DFT results

formula  symmetry  functional  result
monoclinic CuNiHf4Sb2  No. 6  DFT-r2SCAN  Hf-5d N(EF) per eV per Hf atom 0.91; Ni-3d N(EF) per eV per Ni atom 0.61; Cu-3d N(EF) per eV per Cu atom 0.17; Sb-5s N(EF) per eV per Sb atom 0.009; Sb-5p N(EF) per eV per Sb atom 0.085
orthorhombic Al5Ag4Ca2  No. 69  DFT-r2SCAN  Ca-3d N(EF) per eV per Ca atom 0.27; Ag-4d N(EF) per eV per Ag atom 0.043; Al-3p N(EF) per eV per Al atom 0.32
tetragonal In2MnCuSe4  No. 121  r²SCAN+rVV10  Cu-3d N(EF) per eV per Cu atom 0.062; Mn-3d N(EF) per eV per Mn atom 0.71; In-5s N(EF) per eV per In atom 0.53; In-5p N(EF) per eV per In atom 0.13; Se-4p N(EF) per eV per Se atom 0.24
trigonal RhLiNaCl6  No. 163  DFT-r2SCAN  Rh-4d N(EF) per eV per Rh atom 2.18; Cl-3p N(EF) per eV per Cl atom 0.41
orthorhombic PdSc6C4  No. 63  DFT-r2SCAN  Sc-3d N(EF) per eV per Sc atom 0.11; Pd-4d N(EF) per eV per Pd atom 0.025; C-2p N(EF) per eV per C atom 0.17
orthorhombic Co5Sc2P3  No. 36  DFT-r2SCAN  Sc-3d N(EF) per eV per Sc atom 0.34; Co-3d N(EF) per eV per Co atom 0.54; P-3p N(EF) per eV per P atom 0.18
CaCuSn4  Cmcm  DFT-r2SCAN  Ca-3d N(EF) per eV per Ca atom 0.30; Cu-3d N(EF) per eV per Cu atom 0.11; Sn-5s N(EF) per eV per Sn atom 0.088; Sn-5p N(EF) per eV per Sn atom 0.43
Ti2VAl  Cmcm  DFT-r2SCAN  Ti-3d N(EF) per eV per Ti atom 0.66; V-3d N(EF) per eV per V atom 0.56; Al-3p N(EF) per eV per Al atom 0.12
monoclinic La4PTe2Se  No. 10  r²SCAN+rVV10  La-5d N(EF) per eV per La atom 0.67; La-4f N(EF) per eV per La atom 0.12; P-3p N(EF) per eV per P atom 0.050; Te-5s N(EF) per eV per Te atom 0.002; Te-5p N(EF) per eV per Te atom 0.069; Se-4p N(EF) per eV per Se atom 0.042
orthorhombic Fe5YP3  No. 62  DFT-r2SCAN  Y-4d N(EF) per eV per Y atom 0.29; Fe-3d N(EF) per eV per Fe atom 0.63; P-3p N(EF) per eV per P atom 0.15
Cr5B2As  I4/mcm  DFT-r2SCAN  Cr-3d N(EF) per eV per Cr atom 0.84; B-2p N(EF) per eV per B atom 0.054; As-4s N(EF) per eV per As atom 0.032; As-4p N(EF) per eV per As atom 0.16
rhombohedral In2Mg3Li3  No. 160  DFT-r2SCAN  In-5s N(EF) per eV per In atom 0.026; In-5p N(EF) per eV per In atom 0.66
La3P2Te  Immm  r²SCAN+rVV10  La-5d N(EF) per eV per La atom 0.49; La-4f N(EF) per eV per La atom 0.068; P-3p N(EF) per eV per P atom 0.063; Te-5s N(EF) per eV per Te atom 0.002; Te-5p N(EF) per eV per Te atom 0.057
K2SrCu3F12  R-3m  DFT-r2SCAN  Sr-4d N(EF) per eV per Sr atom 0.001; Cu-3d N(EF) per eV per Cu atom 0.84; F-2p N(EF) per eV per F atom 0.11
cubic HfSc7  No. 225  DFT-r2SCAN  Sc-3d N(EF) per eV per Sc atom 1.26; Hf-5d N(EF) per eV per Hf atom 1.59
monoclinic Eu3ZrP4O16  No. 8  DFT-r2SCAN  Eu-5d N(EF) per eV per Eu atom 0.014; Eu-4f N(EF) per eV per Eu atom 4.45; Zr-4d N(EF) per eV per Zr atom 0.005; P-3p N(EF) per eV per P atom 0.003; O-2p N(EF) per eV per O atom 0.023
orthorhombic BiNiSb  No. 31  DFT-r2SCAN  Ni-3d N(EF) per eV per Ni atom 0.47; Bi-6s N(EF) per eV per Bi atom 0.048; Bi-6p N(EF) per eV per Bi atom 0.34; Sb-5s N(EF) per eV per Sb atom 0.061; Sb-5p N(EF) per eV per Sb atom 0.40
tetragonal SnPd4Sr2Si3  No. 115  DFT-r2SCAN  Sr-4d N(EF) per eV per Sr atom 0.41; Pd-4d N(EF) per eV per Pd atom 0.26; Sn-5s N(EF) per eV per Sn atom 0.061; Sn-5p N(EF) per eV per Sn atom 0.38; Si-3p N(EF) per eV per Si atom 0.53
cubic AuPd12La4  No. 229  DFT-r2SCAN  La-5d N(EF) per eV per La atom 0.27; La-4f N(EF) per eV per La atom 0.027; Pd-4d N(EF) per eV per Pd atom 0.081; Au-5d N(EF) per eV per Au atom 0.15
monoclinic Zn4Cu3Ni2  No. 12  DFT-r2SCAN  Ni-3d N(EF) per eV per Ni atom 0.42; Cu-3d N(EF) per eV per Cu atom 0.072; Zn-3d N(EF) per eV per Zn atom 0.008
K2Cd2PuTe4  C2/m  r²SCAN+rVV10  Cd-4d N(EF) per eV per Cd atom 0.001; Pu-6d N(EF) per eV per Pu atom 0.061; Pu-5f N(EF) per eV per Pu atom 2.01; Te-5s N(EF) per eV per Te atom 0.007; Te-5p N(EF) per eV per Te atom 0.042
trigonal Sn2AuMn  No. 164  DFT-r2SCAN  Mn-3d N(EF) per eV per Mn atom 0.36; Au-5d N(EF) per eV per Au atom 0.095; Sn-5s N(EF) per eV per Sn atom 0.071; Sn-5p N(EF) per eV per Sn atom 0.35
tetragonal Ir3RuY4  No. 139  DFT-r2SCAN  Y-4d N(EF) per eV per Y atom 0.21; Ru-4d N(EF) per eV per Ru atom 0.36; Ir-5d N(EF) per eV per Ir atom 0.37
tetragonal Sn4Zn3AuBa2  No. 115  DFT-r2SCAN  Ba-5d N(EF) per eV per Ba atom 0.27; Au-5d N(EF) per eV per Au atom 0.11; Zn-3d N(EF) per eV per Zn atom 0.008; Sn-5s N(EF) per eV per Sn atom 0.029; Sn-5p N(EF) per eV per Sn atom 0.41